At the BEEF-vdW level, In2 N1 P1 (P3m1, #156) shows a unit cell volume (12 atoms) of 255.2 Å³.

At the optB88-vdW level, NiCo3Al4 (P4/mmm) shows a unit cell volume of 94.66 Å³ and a number of formula units Z of 1.

According to GGA-PBE, NbGeO4 (Cmmm) has a unit cell volume of 130.6 Å³ and a number of formula units Z of 2.

At the r2SCAN+rVV10 level, Ni1 Pd1 S4 (C2/c, #15) shows a unit cell volume of 438.7 Å³ and a number of atoms in the cell of 24.

According to MACE-MPA-0 (machine-learned potential), Ba1 Cu1 In3 (I$\bar{4}$m2, #119) has a unit cell volume of 276.6 Å³ and a number of formula units Z of 2.

According to r2SCAN+rVV10, C18H13NO (C2/c) has a unit cell volume (Z = 4) of 1225 Å³.

According to HISS, WC-type zirconium monotelluride has a unit cell volume (Z = 1) of 47.28 Å³.

According to r²SCAN, C2 Ta3 (P$\bar{3}$m1, #164) has a unit cell volume (5 atoms) of 64.05 Å³.

According to LDA, Al2 Ru1 W1 (I4/mmm, #139) has a unit cell volume of 113.6 Å³ and a number of formula units Z of 2.

At the LDA+U level, Cu2 O6 Rb1 Sc3 (C2/m, #12) shows a unit cell volume (Z = 2) of 319.7 Å³ and a volume per atom of 13.32 Å³.

At the SevenNet-l3i5 (machine-learned potential) level, Hf2V2GeSi (P4mm) shows a unit cell volume of 98.08 Å³, a number of formula units Z of 1 and a volume per atom of 16.35 Å³.

At the r²SCAN level, Fe1 In1 Mg3 N4 (P1, #1) shows a unit cell volume (Z = 8) of 924.5 Å³.

At the r²SCAN level, Cr3BN (Cmcm) shows a unit cell volume of 187.2 Å³ and a number of formula units Z of 4.

At the BEEF-vdW level, Ni1 Pt2 Te6 (P$\bar{3}$1m, #162) shows a unit cell volume of 233.9 Å³ and a number of formula units Z of 1.

At the r²SCAN level, Ge1 Ir1 Zr1 (P$\bar{6}$2m, #189) shows a unit cell volume of 150.1 Å³ and a number of formula units Z of 3.

According to r2SCAN+D3(BJ)-ATM, Be1 Cd1 Se2 (Pmn2$_1$, #31) has a unit cell volume (Z = 2) of 175.8 Å³.

According to HSE06+D3, Ba2Sn2TeSe3 (Pc) has a unit cell volume of 491.5 Å³ and a number of formula units Z of 2.

At the GGA-PBEsol level, Nb2 Pt1 Ti1 (P4$_2$/mmc, #131) shows a unit cell volume of 131.8 Å³, a number of formula units Z of 2 and a volume per atom of 16.47 Å³.

According to GGA-PBEsol, In1 O2 Sc1 (P6$_3$/mmc, #194) has a unit cell volume of 113.4 Å³, a number of formula units Z of 2 and a volume per atom of 14.17 Å³.

According to r²SCAN, C1 Mo2 N1 Ta2 (I$\bar{4}$m2, #119) has a unit cell volume (12 atoms) of 153.1 Å³ and a volume per atom of 12.76 Å³.

According to r²SCAN, N2 Tl2 Zr3 (R$\bar{3}$m, #166) has a unit cell volume (hexagonal axes) of 365.0 Å³ and a number of formula units Z of 3.

At the r2SCAN+rVV10 level, H1 K1 Sb2 Ti2 (P4/mmm, #123) shows a unit cell volume of 136.7 Å³, a number of atoms in the cell of 6 and a volume per atom of 22.78 Å³.

At the r²SCAN level, Cu2 Mg1 S1 Se3 Si1 (Cm, #8) shows a unit cell volume of 336.1 Å³ and a number of atoms in the cell of 16.

At the r²SCAN level, C6 Ta1 Zr5 (C2/m, #12) shows a unit cell volume (24 atoms) of 304.3 Å³ and a volume per atom of 12.68 Å³.

At the GGA-PBEsol level, Ba2 Cl2 P1 Tl1 (P$\bar{6}$m2, #187) shows a unit cell volume (Z = 1) of 199.6 Å³.

At the r²SCAN level, Ba4 O1 Zn2 (I4/mmm, #139) shows a unit cell volume (14 atoms) of 490.1 Å³.

At the r²SCAN level, Cu1 F6 Pd2 (P$\bar{1}$, #2) shows a unit cell volume of 236.9 Å³, a number of atoms in the cell of 18 and a volume per atom of 13.16 Å³.

At the GGA-PBEsol level, Mg1 Sr2 Zn1 (Cmmm, #65) shows a unit cell volume of 251.1 Å³ and a number of formula units Z of 2.

At the r²SCAN level, Ca1 Cu3 O4 (P4/mmm, #123) shows a unit cell volume (Z = 1) of 95.76 Å³.

At the r2SCAN+rVV10 level, H3 Rb1 Se1 (Pmc2$_1$, #26) shows a unit cell volume (Z = 2) of 216.6 Å³.

According to GGA-PBEsol, orthorhombic lanthanum scandate (Pnma, #62) has a unit cell volume of 261.3 Å³, a number of atoms in the cell of 20 and a volume per atom of 13.07 Å³.

At the r2SCAN+rVV10 level, chromium trioxide (CrO$_3$) (Ama2, #40) shows a unit cell volume of 219.7 Å³, a number of formula units Z of 4 and a volume per atom of 13.73 Å³.